Simulation summary

According to HISS, intermetallic LuRhAu2 [P4/mmm] has a cell volume V (Z = 1) of 69.87 Å³.